First-principles data

When Sc6AgIn5 (space group Cmmm) is calculated with r2SCAN meta-GGA, the PDOS(EF) of scandium 3d orbitals per eV per atom of Sc is 0.79, the PDOS(EF) of silver 4d orbitals per eV per atom of Ag is 0.071, the PDOS(EF) of indium 5s orbitals per eV per atom of In is 0.009 and the PDOS(EF) of indium 5p orbitals per eV per atom of In is 0.22. We ran r2SCAN meta-GGA on Zr4IrCu (space group I422, No. 97) and found that its PDOS(EF) of zirconium 4d orbitals per eV per atom of Zr is 1.16, its PDOS(EF) of iridium 5d orbitals per eV per atom of Ir is 0.32 and its PDOS(EF) of copper 3d orbitals per eV per atom of Cu is 0.12. When Ca2Au5Ge3 (space group Ibam, No. 72) is calculated with r2SCAN meta-GGA, the PDOS(EF) of calcium 3d orbitals per eV per atom of Ca is 0.29, the PDOS(EF) of gold 5d orbitals per eV per atom of Au is 0.11, the PDOS(EF) of germanium 4s orbitals per eV per atom of Ge is 0.056 and the PDOS(EF) of germanium 4p orbitals per eV per atom of Ge is 0.48. When Ta2NiPd6 (space group Fmmm, No. 69) is calculated with r2SCAN meta-GGA, the PDOS(EF) of tantalum 5d orbitals per eV per atom of Ta is 1.45, the PDOS(EF) of nickel 3d orbitals per eV per atom of Ni is 0.58 and the PDOS(EF) of palladium 4d orbitals per eV per atom of Pd is 0.34.